Within r²SCAN+rVV10, C7H5AlCl2O2 (P-1) is found to have an EFG Vzz (Al) of 1.43 ×10²¹ V/m², an electric field gradient asymmetry η at the aluminum nucleus of 0.43, an abs(CQ) for Al of 5.06 MHz and an Al NQR frequency ν_NQR (highest line) of 1.47 MHz.

Within r²SCAN+rVV10, Na(H3PO4)(HSO4) (P21) is found to have an EFG Vzz (S) of 4.62 ×10²¹ V/m², an electric field gradient asymmetry η at the sulfur nucleus of 0.58, an abs(CQ) for S of 7.75 MHz and a S NQR frequency ν_NQR (highest line) of 4.09 MHz.

Within r2SCAN, NaAgHfF6 (P-31c) is found to have an EFG Vzz (Na) of 0.46 ×10²¹ V/m², an electric field gradient asymmetry η at the sodium nucleus of 0.00, an abs(CQ) for Na of 1.16 MHz, a Na NQR frequency ν_NQR (highest line) of 0.579 MHz, an EFG Vzz (Ag) of 2.55 ×10²¹ V/m² and an electric field gradient asymmetry η at the silver nucleus of 0.00.

Within r2SCAN, Mn3Pd12Zn (P4/mmm) is found to have an EFG Vzz (Zn) of -0.03 ×10²¹ V/m².

Within r2SCAN, Sc2FeIn8 (P4/mmm) is found to have an EFG Vzz (Sc) of -0.18 ×10²¹ V/m², an electric field gradient asymmetry η at the scandium nucleus of 0.00, an abs(CQ) for Sc of 0.949 MHz, a Sc NQR frequency ν_NQR (highest line) of 0.203 MHz, an EFG Vzz (Fe) of 1.34 ×10²¹ V/m² and an electric field gradient asymmetry η at the iron nucleus of 0.00.

Zr2Ir (I4/mcm) was studied in r2SCAN, where its EFG Vzz (Zr) equals 10.7 ×10²¹ V/m², its electric field gradient asymmetry η at the zirconium nucleus equals 0.83, its abs(CQ) for Zr equals 45.4 MHz and its Zr NQR frequency ν_NQR (highest line) equals 12.3 MHz.

Rb2TlYCl6 (P21/c) was studied in r²SCAN+rVV10, where its EFG Vzz (Y) equals -0.88 ×10²¹ V/m² and its electric field gradient asymmetry η at the yttrium nucleus equals 0.90.

Sr2CaAg2Al7 (R-3m) was studied in r2SCAN, where its EFG Vzz (Sr) equals -1.13 ×10²¹ V/m², its electric field gradient asymmetry η at the strontium nucleus equals 0.00, its abs(CQ) for Sr equals 8.31 MHz, its Sr NQR frequency ν_NQR (highest line) equals 1.39 MHz, its EFG Vzz (Ca) equals 1.43 ×10²¹ V/m² and its electric field gradient asymmetry η at the calcium nucleus equals 0.00.

Ti2CoIr2CuIn2 (P-4m2) was studied in r2SCAN, where its EFG Vzz (Ti) equals -0.37 ×10²¹ V/m², its electric field gradient asymmetry η at the titanium nucleus equals 0.77, its abs(CQ) for Ti equals 2.19 MHz, its Ti NQR frequency ν_NQR (highest line) equals 0.439 MHz, its EFG Vzz (Co) equals 0.14 ×10²¹ V/m² and its electric field gradient asymmetry η at the cobalt nucleus equals 0.00.

Within r²SCAN+U, Cs3Cu2F7 (I4/mmm) is found to have an EFG Vzz (Cu) of 28.3 ×10²¹ V/m², an electric field gradient asymmetry η at the copper nucleus of 0.00, an abs(CQ) for Cu of 151 MHz and a Cu NQR frequency ν_NQR (highest line) of 75.4 MHz.

Zr6RuBr15 (Im-3m) was studied in r²SCAN+rVV10, where its EFG Vzz (Zr) equals -4.25 ×10²¹ V/m², its electric field gradient asymmetry η at the zirconium nucleus equals 0.00, its abs(CQ) for Zr equals 18.1 MHz, its Zr NQR frequency ν_NQR (highest line) equals 5.42 MHz and its EFG Vzz (Ru) equals 0.00 ×10²¹ V/m².

FePd6Ag (P4/mmm) was studied in r2SCAN, where its EFG Vzz (Fe) equals -0.86 ×10²¹ V/m², its electric field gradient asymmetry η at the iron nucleus equals 0.00, its EFG Vzz (Ag) equals 1.19 ×10²¹ V/m² and its electric field gradient asymmetry η at the silver nucleus equals 0.00.